DFT results

weberite-type Ag₂AlCoF₇ | PBE+U | volume of the conventional unit cell (Z = 4): 586.1 Å³ | volume per atom: 13.32 Å³
Ag₇Li (space group Fm3̄m, No. 225) | GFN1-xTB (tight binding) | cell volume V (32 atoms): 588.7 Å³
Tm5URu6 (space group Immm) | r2SCAN meta-GGA | unit-cell volume: 444.7 Å³ | number of formula units Z: 2
ZrTaGa (space group P4/nmm) | TM | conventional cell volume (6 atoms): 112.2 Å³
Sc6Ru3Ir2 (space group Immm) | SOGGA | cell volume V: 378.4 Å³ | number of atoms in the cell: 22
Cl₂Mo₅O₁₄ (space group Pc, No. 7) | r2SCAN+rVV10 | unit cell volume: 622.4 Å³ | number of formula units Z: 2
AuCu3-type LuPt₃ | GGA-PBEsol | cell volume (Z = 1): 65.22 Å³
FeOsAs4 (space group P2/m) | r2SCAN meta-GGA | unit-cell volume (Z = 1): 96.60 Å³ | volume per atom: 16.10 Å³
As₁₆B₂Be₇Si₇ (space group P4̄, No. 81) | HSE06 hybrid DFT | unit cell volume: 580.2 Å³ | number of atoms in the cell: 32
Au₂In₃Ni₆Pd (space group P3m1, No. 156) | PET-OMat-S (machine-learned potential) | unit cell volume (12 atoms): 179.5 Å³
niobium phosphide (NbP) (space group Pnma, No. 62) | GGA-PBEsol | unit cell volume (8 atoms): 126.7 Å³
cobalt mononitride (CoN) (space group Fm3̄m, No. 225) | MS-PBEl | cell volume V (8 atoms): 63.64 Å³
Cl₅I₃SiTa (space group Pm, No. 6) | r2SCAN+rVV10 | volume of the unit cell: 683.2 Å³ | number of formula units Z: 2 | volume per atom: 34.16 Å³
Be2B2O5 (space group P21) | r2SCAN meta-GGA | unit cell volume (Z = 2): 127.6 Å³
NPW (space group P3m1, No. 156) | GGA-PBE | unit cell volume (Z = 1): 37.31 Å³
PdCl2 (space group Immm) | HSE06+D3 | unit-cell volume (6 atoms): 138.8 Å³ | volume per atom: 23.14 Å³
MgBeO2 (space group Cmc21) | r2SCAN meta-GGA | volume of the conventional unit cell (32 atoms): 269.8 Å³ | volume per atom: 8.430 Å³
MgSc2Pd3 (space group P4/mmm) | GGA-PBEsol | cell volume V (Z = 1): 101.2 Å³
Zn2TiPbO6 (space group R3) | SevenNet-l3i5+D3(BJ) (machine-learned potential) | unit cell volume (hexagonal axes, Z = 3): 342.4 Å³
ordered SnCl₁.₅Br₀.₅ (space group Cmcm, No. 63) | rVV10 | cell volume: 806.4 Å³ | number of atoms in the cell: 24
Ag₇As₁₆BeCdIn₂₃Se₁₆ (space group P4̄2m, No. 111) | HSEsol | volume of the unit cell (64 atoms): 1738 Å³
N₂NbTi (space group P6̄m2, No. 187) | PET-OMat-S (machine-learned potential) | cell volume: 41.96 Å³ | number of atoms in the cell: 4
CrSb2 (space group Pnn2) | GGA-PBEsol | unit cell volume: 130.8 Å³ | number of formula units Z: 2
AgCl₆FeRb₂ (space group I4/m, No. 87) | r2SCAN+U+rVV10 | conventional cell volume (Z = 2): 510.6 Å³